SrFeAlSe4 (P4/nbm)
functional: WC
unit cell volume (Z = 2): 358.5 Å³
volume per atom: 25.61 Å³

Ca6Bi2O9 (P2)
functional: r2SCAN
volume of the conventional unit cell: 265.0 Å³
number of atoms in the cell: 17

Ni2O(PO4) (I4_1/amd)
functional: r2SCAN
cell volume (Z = 4): 329.3 Å³

Li4Ca3Si2N6 (C2/m)
functional: r2SCAN
unit cell volume (30 atoms): 333.0 Å³